First-principles data

TiPd4Zn2Ga [P4/mmm] | r2SCAN meta-GGA | average partial charge on titanium by Bader partitioning: 1.53 e | average partial charge on palladium by Bader partitioning: -0.71 e | average partial charge on zinc by Bader partitioning: 0.37 e | average partial charge on gallium by Bader partitioning: 0.58 e
tetragonal ZrNi9Sn2 [P4/mmm, tetragonal] | r2SCAN meta-GGA | average partial charge on zirconium by Bader partitioning: 1.57 e | average partial charge on nickel by Bader partitioning: -0.30 e | average partial charge on tin by Bader partitioning: 0.56 e
tetragonal Mg3Zr12Zn [P4/mmm, tetragonal] | r2SCAN meta-GGA | average partial charge on magnesium by Bader partitioning: 1.42 e | average partial charge on zirconium by Bader partitioning: -0.24 e | average partial charge on zinc by Bader partitioning: -1.35 e
cubic CrMnRuSn [F-43m, cubic] | r2SCAN meta-GGA | average partial charge on chromium by Bader partitioning: 0.48 e | average partial charge on manganese by Bader partitioning: 0.52 e | average partial charge on ruthenium by Bader partitioning: -0.99 e | average partial charge on tin by Bader partitioning: -0.01 e
monoclinic C6H21BN3P [Cc, monoclinic] | r2SCAN+rVV10 | average partial charge on carbon by Bader partitioning: 0.33 e | average partial charge on hydrogen by Bader partitioning: -0.06 e | average partial charge on boron by Bader partitioning: 1.72 e | average partial charge on phosphorus by Bader partitioning: 2.22 e | average partial charge on nitrogen by Bader partitioning: -1.55 e
monoclinic Hf2TiNiPd3As4 [Pm, monoclinic] | r2SCAN meta-GGA | average partial charge on hafnium by Bader partitioning: 1.73 e | average partial charge on titanium by Bader partitioning: 1.44 e | average partial charge on nickel by Bader partitioning: -0.16 e | average partial charge on palladium by Bader partitioning: -0.45 e | average partial charge on arsenic by Bader partitioning: -0.85 e
Sc3Ni8Ag [R3m] | r2SCAN meta-GGA | average partial charge on scandium by Bader partitioning: 1.55 e | average partial charge on nickel by Bader partitioning: -0.54 e | average partial charge on silver by Bader partitioning: -0.35 e
K2ZnGeO4 [Pca21] | r2SCAN meta-GGA | average partial charge on potassium by Bader partitioning: 0.85 e | average partial charge on zinc by Bader partitioning: 1.31 e | average partial charge on germanium by Bader partitioning: 2.40 e | average partial charge on oxygen by Bader partitioning: -1.35 e
Mn(NH3)2Br2 [C2/m] | r2SCAN+U+rVV10 | average partial charge on manganese by Bader partitioning: 1.41 e | average partial charge on nitrogen by Bader partitioning: -1.21 e | average partial charge on hydrogen by Bader partitioning: 0.42 e | average partial charge on bromine by Bader partitioning: -0.74 e
tetragonal Ti6CoNi [I4/mmm, tetragonal] | r2SCAN meta-GGA | average partial charge on titanium by Bader partitioning: 0.53 e | average partial charge on cobalt by Bader partitioning: -1.43 e | average partial charge on nickel by Bader partitioning: -1.50 e
tetragonal La4CuAg [P4/mmm, tetragonal] | r2SCAN meta-GGA | average partial charge on lanthanum by Bader partitioning: 0.70 e | average partial charge on copper by Bader partitioning: -1.39 e | average partial charge on silver by Bader partitioning: -1.40 e
tetragonal MgZr4Rh5 [P4/mmm, tetragonal] | r2SCAN meta-GGA | average partial charge on magnesium by Bader partitioning: 1.57 e | average partial charge on zirconium by Bader partitioning: 1.60 e | average partial charge on rhodium by Bader partitioning: -1.59 e
V2FePd6 [Fmmm] | r2SCAN meta-GGA | average partial charge on vanadium by Bader partitioning: 1.13 e | average partial charge on iron by Bader partitioning: 0.49 e | average partial charge on palladium by Bader partitioning: -0.46 e
monoclinic TaNi2Te2S [P21/m, monoclinic] | r2SCAN+rVV10 | average partial charge on nickel by Bader partitioning: 0.00 e | average partial charge on tantalum by Bader partitioning: 1.49 e | average partial charge on tellurium by Bader partitioning: -0.35 e | average partial charge on sulfur by Bader partitioning: -0.77 e
NiTeS2 [R-3m] | r2SCAN meta-GGA | average partial charge on nickel by Bader partitioning: 0.80 e | average partial charge on tellurium by Bader partitioning: 0.41 e | average partial charge on sulfur by Bader partitioning: -0.60 e
monoclinic NaPu(HF2)2F2 [P21/c, monoclinic] | r2SCAN+U | average partial charge on sodium by Bader partitioning: 0.91 e | average partial charge on plutonium by Bader partitioning: 2.37 e | average partial charge on hydrogen by Bader partitioning: 0.74 e | average partial charge on fluorine by Bader partitioning: -0.79 e
orthorhombic BaIn2Bi [Cmcm, orthorhombic] | r2SCAN+rVV10 | average partial charge on barium by Bader partitioning: 1.29 e | average partial charge on indium by Bader partitioning: -0.26 e | average partial charge on bismuth by Bader partitioning: -0.78 e
trigonal Na2PaBr6 [P-31c, trigonal] | r2SCAN+rVV10 | average partial charge on sodium by Bader partitioning: 0.87 e | average partial charge on protactinium by Bader partitioning: 2.32 e | average partial charge on bromine by Bader partitioning: -0.68 e
ZrTiZn6 [P-6m2] | r2SCAN meta-GGA | average partial charge on zirconium by Bader partitioning: 1.34 e | average partial charge on titanium by Bader partitioning: 1.27 e | average partial charge on zinc by Bader partitioning: -0.44 e
tetragonal LaMg2AuGa [I4mm, tetragonal] | r2SCAN meta-GGA | average partial charge on lanthanum by Bader partitioning: 1.51 e | average partial charge on magnesium by Bader partitioning: 1.44 e | average partial charge on gold by Bader partitioning: -2.43 e | average partial charge on gallium by Bader partitioning: -1.96 e
monoclinic Na2Tl3InI6 [C2/m, monoclinic] | r2SCAN+rVV10 | average partial charge on sodium by Bader partitioning: 0.87 e | average partial charge on thallium by Bader partitioning: 0.59 e | average partial charge on indium by Bader partitioning: 0.62 e | average partial charge on iodine by Bader partitioning: -0.69 e
monoclinic Na2UNpO6 [P21/c, monoclinic] | r2SCAN+U | average partial charge on sodium by Bader partitioning: 0.89 e | average partial charge on uranium by Bader partitioning: 2.83 e | average partial charge on neptunium by Bader partitioning: 2.72 e | average partial charge on oxygen by Bader partitioning: -1.22 e
hexagonal La3CuAl3Ge2 [P-62m, hexagonal] | r2SCAN meta-GGA | average partial charge on lanthanum by Bader partitioning: 1.34 e | average partial charge on copper by Bader partitioning: -1.24 e | average partial charge on aluminum by Bader partitioning: 0.15 e | average partial charge on germanium by Bader partitioning: -1.61 e
HfZr4Rh [C2/m] | r2SCAN meta-GGA | average partial charge on hafnium by Bader partitioning: 0.54 e | average partial charge on zirconium by Bader partitioning: 0.45 e | average partial charge on rhodium by Bader partitioning: -2.36 e